DFT results

ThTeF$_2$ (Pmmn) was studied in PBEsol, where its wavenumber of the lowest-lying optical phonon at the Brillouin zone centre (negative if imaginary) equals 66.42 cm-1.

Within PET-OMAD-S (machine-learned potential), AlNi$_2$ (I4/mmm) is found to have a wavenumber of the lowest-lying optical phonon at the Brillouin zone centre (negative if imaginary) of 202.2 cm-1.

Within r2SCAN, Hf$_8$CN (Fm$\bar{3}$m) (fixed Ti$_8$CN cell) is found to have a wavenumber of the lowest-lying optical phonon at the Brillouin zone centre (negative if imaginary) of 20.67 cm-1.

ordered InP$_{0.8}$Sb$_{0.2}$ (Imm2) (biaxial ε$_∥$ = -1.2%, (100) plane) was studied in r2SCAN, where its wavenumber of the lowest-lying optical phonon at the Brillouin zone centre (negative if imaginary) equals 42.32 cm-1.

Sr$_2$CdBr$_6$ (P$\bar{3}$1m) (at 1.5 gigapascals) was studied in r²SCAN+D3(BJ), where its wavenumber of the lowest-lying optical phonon at the Brillouin zone centre (negative if imaginary) equals -28.92 cm-1.

Within CHGNet 0.3.0 (machine-learned potential), YPt$_2$Ge$_2$ (P4/nmm) (at 12 gigapascals) is found to have a wavenumber of the lowest-lying optical phonon at the Brillouin zone centre (negative if imaginary) of 25.16 cm-1.

Within r2SCAN, Na$_2$CdGeS$_4$ (I$\bar{4}$) is found to have a wavenumber of the lowest-lying optical phonon at the Brillouin zone centre (negative if imaginary) of 71.61 cm-1, a mean high-frequency relative permittivity of 4.152, a static refractive index n(0) averaged over directions of 2.038 and a n$_e$ − n$_o$ of 0.019.

RbK2InCl4 (P2/m, monoclinic) was studied in r2SCAN, where its wavenumber of the lowest-lying optical phonon at the Brillouin zone centre (negative if imaginary) equals 23.63 cm-1, its mean high-frequency relative permittivity equals 2.731 and its static refractive index n(0) averaged over directions equals 1.653.

Within r2SCAN, AgCd$_2$GaO$_4$ (I$\bar{4}$2m) is found to have a wavenumber of the lowest-lying optical phonon at the Brillouin zone centre (negative if imaginary) of 36.22 cm-1.

As$_2$O$_3$ (P31c) was studied in PET-OMat-S+D3(BJ) (machine-learned potential), where its wavenumber of the lowest-lying optical phonon at the Brillouin zone centre (negative if imaginary) equals 59.34 cm-1.

Cd$_2$Zn$_4$S$_3$Se$_3$ (P3m1) was studied in r2SCAN, where its wavenumber of the lowest-lying optical phonon at the Brillouin zone centre (negative if imaginary) equals 27.57 cm-1.

Within PET-OMAD-S (machine-learned potential), Sc$_3$YAl$_2$N$_6$ (P$\bar{3}$m1) is found to have a wavenumber of the lowest-lying optical phonon at the Brillouin zone centre (negative if imaginary) of 92.88 cm-1, a Tr(κ$_L$)/3 at 300 K of 11.42 W/(m·K), a lattice thermal conductivity perpendicular to the c axis at 300 K of 12.06 W/(m·K), a lattice thermal conductivity in the c direction at 300 K of 10.14 W/(m·K) and a direction-averaged lattice contribution to the thermal conductivity at 300 K with every element isotopically pure of 11.42 W/(m·K).